Simulation summary

With HSE06 + spin-orbit coupling, we obtain for electrons in BaSrGe (Pnma) a Seebeck coefficient at 300 K (doping 1e+18 per cm³) of -308 μV/K, a Seebeck coefficient at 300 K (doping 1e+19 per cm³) of -134 μV/K and a Seebeck coefficient at 300 K (doping 1e+20 per cm³) of -43 μV/K.

With HSE06 + spin-orbit coupling, we obtain for hole carriers in Li-Sr-Bi compound LiSrBi (Pnma, #62) a Seebeck coefficient at 300 K (doping 1e+18 per cm³) of 298 μV/K, a Seebeck coefficient at 300 K (doping 1e+19 per cm³) of 139 μV/K and a Seebeck coefficient at 300 K (doping 1e+20 per cm³) of 51 μV/K.

With HSE06 + spin-orbit coupling, we obtain for electrons in the conduction band of Cd4Te3Se (Pmm2, #25) a Seebeck coefficient at 300 K (doping 1e+18 per cm³) of -205 μV/K and a Seebeck coefficient at 300 K (doping 1e+19 per cm³) of -68 μV/K.

With HSE06 + spin-orbit coupling, we obtain for electrons in the conduction band of BaZn3V2O8(OH)2 (R-3m, #166) a Seebeck coefficient at 300 K (doping 1e+18 per cm³) of -709 μV/K, a Seebeck coefficient at 300 K (doping 1e+19 per cm³) of -511 μV/K, a Seebeck coefficient at 300 K (doping 1e+20 per cm³) of -314 μV/K and a Seebeck coefficient at 300 K (doping 1e+21 per cm³) of -126 μV/K.

With r2SCAN + spin-orbit coupling, we obtain for hole carriers in ZrP2Se6 (R3, #146) a Seebeck coefficient at 300 K (doping 1e+18 per cm³) of 654 μV/K, a Seebeck coefficient at 300 K (doping 1e+19 per cm³) of 456 μV/K, a Seebeck coefficient at 300 K (doping 1e+20 per cm³) of 262 μV/K and a Seebeck coefficient at 300 K (doping 1e+21 per cm³) of 93 μV/K.

Calculations on electrons in the conduction band of CdIn2SiAs4 (I-42m, #121) with r2SCAN + spin-orbit coupling (remark: The undoped crystal's own electrons and holes change the coefficient by 10 μV/K or more up to 10¹⁸ per cm³ at 900 K, and the second set's often at heavier doping and lower temperature too. Those values hang on the gap, and on giving electrons and holes the same relaxation time. r2SCAN usually makes a gap too narrow. HSE06 gives these bands a gap of 0.94 eV) yield a Seebeck coefficient at 300 K (doping 1e+18 per cm³) of -136 μV/K and a Seebeck coefficient at 300 K (doping 1e+19 per cm³) of -42 μV/K.

With r2SCAN + spin-orbit coupling, we obtain for hole carriers in AuAsO3 (C2/m, #12) (remark: The undoped crystal's own electrons and holes change the coefficient by 10 μV/K or more up to 10²⁰ per cm³ at 300 K, up to 10²⁰ at 600 K and up to 10²¹ at 900 K, and the second set's often at heavier doping and lower temperature too. Those values, of which some even have their sign reversed, hang on the overlap, and on giving electrons and holes the same relaxation time. r2SCAN can close a real gap. HSE06 gives these bands a gap of 0.30 eV) a Seebeck coefficient at 300 K (doping 1e+18 per cm³) of 1 μV/K, a Seebeck coefficient at 300 K (doping 1e+19 per cm³) of 14 μV/K, a Seebeck coefficient at 300 K (doping 1e+20 per cm³) of 85 μV/K and a Seebeck coefficient at 300 K (doping 1e+21 per cm³) of 26 μV/K.

Calculations on hole carriers in sodium strontium phosphide (NaSrP) (P-62m, #189) with r2SCAN + spin-orbit coupling yield a Seebeck coefficient at 300 K (doping 1e+18 per cm³) of 446 μV/K, a Seebeck coefficient at 300 K (doping 1e+19 per cm³) of 253 μV/K, a Seebeck coefficient at 300 K (doping 1e+20 per cm³) of 96 μV/K and a Seebeck coefficient at 300 K (doping 1e+21 per cm³) of 83 μV/K.

With HSE06 + spin-orbit coupling, we obtain for hole carriers in magnesium zinc oxide (Mg3ZnO4) (R-3m, #166) a Seebeck coefficient at 300 K (doping 1e+18 per cm³) of 689 μV/K, a Seebeck coefficient at 300 K (doping 1e+19 per cm³) of 491 μV/K, a Seebeck coefficient at 300 K (doping 1e+20 per cm³) of 295 μV/K and a Seebeck coefficient at 300 K (doping 1e+21 per cm³) of 115 μV/K.

With HSE06 + spin-orbit coupling, we obtain for electrons in BaGeB2Se6 (P1) a Seebeck coefficient at 300 K (doping 1e+18 per cm³) of -640 μV/K, a Seebeck coefficient at 300 K (doping 1e+19 per cm³) of -443 μV/K, a Seebeck coefficient at 300 K (doping 1e+20 per cm³) of -257 μV/K and a Seebeck coefficient at 300 K (doping 1e+21 per cm³) of -95 μV/K.

With r2SCAN + spin-orbit coupling, we obtain for electrons in the conduction band of magnesium zinc oxide (MgZn4O5) (P3m1, #156) a Seebeck coefficient at 300 K (doping 1e+18 per cm³) of -326 μV/K, a Seebeck coefficient at 300 K (doping 1e+19 per cm³) of -146 μV/K and a Seebeck coefficient at 300 K (doping 1e+20 per cm³) of -28 μV/K.

With r2SCAN + spin-orbit coupling, we obtain for electrons in the conduction band of magnesium cadmium oxide (MgCdO2) (Cm, #8) a Seebeck coefficient at 300 K (doping 1e+18 per cm³) of -326 μV/K, a Seebeck coefficient at 300 K (doping 1e+19 per cm³) of -146 μV/K and a Seebeck coefficient at 300 K (doping 1e+20 per cm³) of -41 μV/K.

With HSE06 + spin-orbit coupling, we obtain for hole carriers in ScAsS3 (Pnma, #62) a Seebeck coefficient at 300 K (doping 1e+18 per cm³) of 588 μV/K, a Seebeck coefficient at 300 K (doping 1e+19 per cm³) of 391 μV/K, a Seebeck coefficient at 300 K (doping 1e+20 per cm³) of 205 μV/K and a Seebeck coefficient at 300 K (doping 1e+21 per cm³) of 43 μV/K.

With HSE06 + spin-orbit coupling, we obtain for hole carriers in strontium indium phosphide (Sr3In2P4) (Pnnm, #58) a Seebeck coefficient at 300 K (doping 1e+18 per cm³) of 460 μV/K, a Seebeck coefficient at 300 K (doping 1e+19 per cm³) of 271 μV/K, a Seebeck coefficient at 300 K (doping 1e+20 per cm³) of 116 μV/K and a Seebeck coefficient at 300 K (doping 1e+21 per cm³) of 42 μV/K.

Calculations on hole carriers in calcium zinc oxide (Ca3ZnO4) (P4/mmm, #123) with r2SCAN + spin-orbit coupling yield a Seebeck coefficient at 300 K (doping 1e+18 per cm³) of 738 μV/K, a Seebeck coefficient at 300 K (doping 1e+19 per cm³) of 540 μV/K, a Seebeck coefficient at 300 K (doping 1e+20 per cm³) of 343 μV/K and a Seebeck coefficient at 300 K (doping 1e+21 per cm³) of 154 μV/K.

With r2SCAN + spin-orbit coupling, we obtain for electrons in the conduction band of silver bismuth fluoride (AgBiF4) (P4/mmm, #123) a Seebeck coefficient at 300 K (doping 1e+18 per cm³) of -423 μV/K, a Seebeck coefficient at 300 K (doping 1e+19 per cm³) of -231 μV/K and a Seebeck coefficient at 300 K (doping 1e+20 per cm³) of -79 μV/K.

With r2SCAN + spin-orbit coupling, we obtain for hole carriers in vanadium mononitride (I41md, #109) (remark: The undoped crystal's own electrons and holes change the coefficient by 10 μV/K or more up to 10¹⁹ per cm³ at 300 K, up to 10²⁰ at 600 K and up to 10²⁰ at 900 K, and the second set's often at heavier doping and lower temperature too. Those values hang on the gap, and on giving electrons and holes the same relaxation time. r2SCAN usually makes a gap too narrow. HSE06 gives these bands a gap of 0.34 eV) a Seebeck coefficient at 300 K (doping 1e+18 per cm³) of 107 μV/K, a Seebeck coefficient at 300 K (doping 1e+19 per cm³) of 162 μV/K, a Seebeck coefficient at 300 K (doping 1e+20 per cm³) of 78 μV/K and a Seebeck coefficient at 300 K (doping 1e+21 per cm³) of 31 μV/K.

Calculations on electrons in the conduction band of zinc tantalum oxide (ZnTaO3) (P-1, #2) with HSE06 + spin-orbit coupling yield a Seebeck coefficient at 300 K (doping 1e+18 per cm³) of -496 μV/K, a Seebeck coefficient at 300 K (doping 1e+19 per cm³) of -300 μV/K, a Seebeck coefficient at 300 K (doping 1e+20 per cm³) of -125 μV/K and a Seebeck coefficient at 300 K (doping 1e+21 per cm³) of -44 μV/K.

With HSE06 + spin-orbit coupling, we obtain for electrons in the conduction band of rubidium cobalticyanide (P21/c, #14) (remark: The electrons are so heavy that they may hop rather than move in bands, which the calculation assumes) a Seebeck coefficient at 300 K (doping 1e+18 per cm³) of -763 μV/K, a Seebeck coefficient at 300 K (doping 1e+19 per cm³) of -564 μV/K, a Seebeck coefficient at 300 K (doping 1e+20 per cm³) of -366 μV/K and a Seebeck coefficient at 300 K (doping 1e+21 per cm³) of -165 μV/K.

With HSE06 + spin-orbit coupling, we obtain for holes in Ca2Ga2GeO7 (P21) (remark: The holes are so heavy that they may hop rather than move in bands, which the calculation assumes) a Seebeck coefficient at 300 K (doping 1e+18 per cm³) of 695 μV/K, a Seebeck coefficient at 300 K (doping 1e+19 per cm³) of 496 μV/K, a Seebeck coefficient at 300 K (doping 1e+20 per cm³) of 300 μV/K and a Seebeck coefficient at 300 K (doping 1e+21 per cm³) of 121 μV/K.

Calculations on electrons in Sr3W2O9 (C2/c) with HSE06 + spin-orbit coupling yield a Seebeck coefficient at 300 K (doping 1e+18 per cm³) of -521 μV/K, a Seebeck coefficient at 300 K (doping 1e+19 per cm³) of -325 μV/K, a Seebeck coefficient at 300 K (doping 1e+20 per cm³) of -147 μV/K and a Seebeck coefficient at 300 K (doping 1e+21 per cm³) of -49 μV/K.

Calculations on electrons in the conduction band of potassium tetrafluoroaurate(III) (I4/mcm, #140) with HSE06 + spin-orbit coupling yield a Seebeck coefficient at 300 K (doping 1e+18 per cm³) of -724 μV/K, a Seebeck coefficient at 300 K (doping 1e+19 per cm³) of -526 μV/K, a Seebeck coefficient at 300 K (doping 1e+20 per cm³) of -330 μV/K and a Seebeck coefficient at 300 K (doping 1e+21 per cm³) of -145 μV/K.

With HSE06 + spin-orbit coupling, we obtain for hole carriers in lutetium aluminum carbide (LuAl3C3) (P63/mmc, #194) a Seebeck coefficient at 300 K (doping 1e+18 per cm³) of 408 μV/K, a Seebeck coefficient at 300 K (doping 1e+19 per cm³) of 217 μV/K and a Seebeck coefficient at 300 K (doping 1e+20 per cm³) of 71 μV/K.

With r2SCAN + spin-orbit coupling, we obtain for hole carriers in silver copper oxide (AgCuO2) (C2/m, #12) (remark: The undoped crystal's own electrons and holes change the coefficient by 10 μV/K or more up to 10²⁰ per cm³ at 300 K, up to 10²¹ at 600 K and up to 10²¹ at 900 K, and the second set's often at heavier doping and lower temperature too. Those values, of which some even have their sign reversed, hang on the overlap, and on giving electrons and holes the same relaxation time. r2SCAN can close a real gap. HSE06 gives these bands a gap of 0.83 eV) a Seebeck coefficient at 300 K (doping 1e+18 per cm³) of -21 μV/K, a Seebeck coefficient at 300 K (doping 1e+19 per cm³) of -18 μV/K, a Seebeck coefficient at 300 K (doping 1e+20 per cm³) of 16 μV/K and a Seebeck coefficient at 300 K (doping 1e+21 per cm³) of 85 μV/K.